| Compound | Symmetry | Theory | Result |
|---|---|---|---|
| NaTa$_{6}$C$_{6}$ | No. 139 | DFT (r2SCAN) | crystal density 12.11 g/cm^3; formation energy with respect to competing phases 84 meV/atom; E$_{coh}$ 7.82 eV per atom; total density of states (TDOS) at E$_{F}$ 0.30 per eV per atom |
| Fe3Si2O8 | P21/c | r2SCAN+U shifted to the HSE06 gap | zero-frequency electronic refractive index 1.96; high-frequency dielectric constant 3.86; n(589 nm) 2.03; long-wavelength birefringence 0.031; double refraction for 589 nm light 0.030; lowest photon energy with direct absorption coefficient α$_{dir}$ ≥ 1 μm⁻¹ 1.97 eV |
| Ta2Ir2Au | P4/mbm | DFT (r2SCAN) | nearest-neighbour Ta–Ir distance 2.64 Å; smallest gold–gold separation d$_{min}$ 2.92 Å |
| La$_{2}$CoIr | No. 38 | DFT (r2SCAN) | volume dependence of the magnetic moment, ∂ln m/∂ln V 1.09; bulk modulus (K) 56.6 GPa |